* Ca$_2$TlCs$_3$Br$_9$ [P$\bar{3}$m1]: r2SCAN+rVV10 m* of holes parallel to the (001) plane 3.7 m₀, c-axis hole mass m$_h$,c 46 m₀
* NbFeBa$_2$O$_6$ [Fm$\bar{3}$m]: hybrid DFT (HSE06) clamped-ion dielectric permittivity ε(∞) 5.06, real part of the refractive index 2.25, birefringence 0.000, below-gap reflectance 0.148, electronic contribution to the polarizability 18.4 Å³ per formula unit
* Sm$_3$NdNa$_4$Se$_8$ [R$\bar{3}$m]: r2SCAN+rVV10 CBM effective mass 0.52 m₀
* Ni (110) [Fm$\bar{3}$m]: DFT (r2SCAN) γ$_{surf}$ 2.5 J/m2 [expt.: Ni (Fm-3m): mean surface energy 1.73 J/m²]
* Sc$_3$S [Cmcm], [010] axis strained uniaxially by +1.5%: DFT (r2SCAN) a-axis lattice constant 3.518 Å, cell parameter along the b axis 11.12 Å, c-axis lattice parameter 8.284 Å, mass per unit volume 3.421 g/cc, ⟨d$_{NN}$⟩ 2.676 Å, minimum first-shell distance around Sc 2.673 Å
* Ni3SnO5 [Pm]: r2SCAN+U+rVV10 highest magnetic moment on any atom 1.68 μB, net magnetization 0.00 T, energy of the lowest non-ferromagnetic order relative to the ferromagnetic state -101 meV per magnetic atom
* GaWRh$_2$ [P4/mmm]: DFT (r2SCAN) abs. cross section per particle volume (small sphere in water, 400–700 nm) 11 μm²/μm³, abs. cross section per particle volume (small sphere in water, 700–1350 nm) 3.9 μm²/μm³
* NOClF$_4$ [I4cm]: HSE06+D3 lowest zone-centre optic mode frequency (negative when imaginary) -69.45 cm-1
* MoLiRbO$_4$ [Cc]: DFT (r2SCAN) energy above the hull (EAH) 0.0 meV atom⁻¹, cohesion energy 5.07 eV atom⁻¹, mass per unit volume 3.25 g/cc
* FeCrCaC$_2$ [I$\bar{4}$m2]: DFT (r2SCAN) maximum ρλ over the transport axes 66.1 ×10⁻¹⁶ Ω m²
* ZnAl$_2$Te$_4$(100) on top of NbRuSb(100): r2SCAN+rVV10 with HSE06 band edges valence band lineup (ZnAl$_2$Te$_4$ measured from NbRuSb) 0.30 eV, conduction band lineup (ZnAl$_2$Te$_4$ measured from NbRuSb) 1.51 eV
* chalcopyrite MgSiP$_2$ [I$\bar{4}$2d], Nb on the Si site (Nb$_{\mathrm{Si}}$), sublattice concentration 1/10: PBEsol+DMFT largest long-lived d-shell local moment in the paramagnetic state 0.898 μB, largest instantaneous d-shell moment m$_{inst}$ 1.801 μB
* Zn$_2$CaSr$_3$ [P4mm]: DFT (r2SCAN) V/N 35 A^3/atom
* monazite-type NdAsO$_4$: DFT (r2SCAN) (remark: 4f levels left out) hydrostatic pressure coefficient of the energy gap 37.7 meV/GPa, theoretical hydrostatic deformation potential of the gap (dE_g/dlnV) -4.35 eV, theoretical V(∂E$_g$^dir/∂V) -5.06 eV, bulk modulus under hydrostatic loading 115 GPa
* NbMnMg$_2$O$_6$ [P1], at T = 300 K: r2SCAN+U size of cubic forces relative to harmonic forces in per cent for classical thermal motion 15, 4ph percentage of the scattering rate of heat-carrying modes 5, percentage contribution of tunneling to thermal conductivity 5
* PtRu$_2$Ni [Pmm2]: DFT (r2SCAN) density of states at the Fermi level 0.90 per eV per atom
* V$_{13}$Sc$_6$C$_{18}$ [R$\bar{3}$]: DFT (r2SCAN) enthalpy of formation -0.6 eV atom⁻¹
* Zn$_4$Ru$_4$MgLi$_3$ [Cm]: r2SCAN+D3(BJ)-ATM+SOC enthalpy of formation 0.0 eV atom⁻¹
* Mo$_2$NbTa$_6$ [C2/m]: DFT (r2SCAN) imaginary dielectric function ε$_2$ (interband only) at 3 eV 19, imaginary dielectric function ε$_2$ (interband only) at 5 eV 18
* InBa$_3$S$_4$Cl [I4/mcm], r2SCAN+rVV10 optimized structure: G0W0@r2SCAN, plus r2SCAN's shift by spin-orbit coupling theoretical E$_g$ 4.5 eV
* HgCs$_2$SiSe$_4$ [I$\bar{4}$2m]: DFT-PBEsol (remark: doubtful) CBM effective mass 0.31 m₀
* BeCdGe$_2$Bi$_4$ [I$\bar{4}$], at the lattice parameters of BeCdSn$_2$Bi$_4$: DFT (r2SCAN) theoretical E$_g$ 0.0 eV
* AuLaS$_2$ [Pnnm]: DFT-PBEsol lowest zone-centre optic mode frequency (negative when imaginary) 32.75 cm-1, average ε$_∞$ 8.132, zero-frequency electronic refractive index (directional average) 2.852
* GdRbP$_2$Se$_6$ [P2$_1$]: r2SCAN+rVV10 minimum phosphorus–selenium bond distance d$_{min}$ 2.13 Å, minimum gadolinium–selenium bond distance d$_{min}$ 2.99 Å, minimum rubidium–selenium bond distance d$_{min}$ 3.36 Å
* PtNiO$_3$ [R$\bar{3}$]: hybrid DFT (HSE06) clamped-ion dielectric permittivity ε(∞) 6.22, real part of the refractive index 2.49, birefringence 0.149, below-gap reflectance 0.183, electronic contribution to the polarizability 8.03 Å³ per formula unit
* LuScZnIn [I4/mmm], -1.5% biaxial strain in the (110) plane: HISS+SOC theoretical E$_g$ 0.0 eV
* NpNaCsF$_6$ [P$\bar{3}$1c]: DFT (r2SCAN) enthalpy of formation -3.6 eV atom⁻¹
* V$_2$PuCaO$_8$ [I$\bar{4}$m2]: DFT (r2SCAN) energy above the hull (EAH) 0.0 meV atom⁻¹, cohesion energy 6.16 eV atom⁻¹, mass per unit volume 5.24 g/cc, ΔE$_f$ with SOC -3.052 eV atom⁻¹
* CdAgCa$_2$ [P4/mmm]: DFT-PBEsol (remark: without LO-TO splitting) top zone-centre optical mode 194 cm-1
* Sc$_{1.25}$Hf$_{3.75}$Ga$_3$ [P6$_3$/mcm], statistically disordered mixed crystal: DFT (r2SCAN) enthalpy of formation -0.5 eV atom⁻¹
* tetragonal double perovskite GaSr$_2$SbO$_6$, O monovacancy (V$_{\mathrm{O}}$), lattice site 4e (0, 0, 0.25), growth environment where the defect forms most readily: r2SCAN with HSE06 band edges (remark: further charges may be stable) energy of defect formation with the Fermi level at the gap centre -0.08 eV
* V$_2$CoK$_2$O$_7$ [P$\bar{4}$2$_1$m], at T = 300 K: r2SCAN+U lattice contribution to the thermal conductivity with 100 nm grains 0.92 W m⁻¹ K⁻¹, C$_V$/V 1.91 MJ/(m³ K)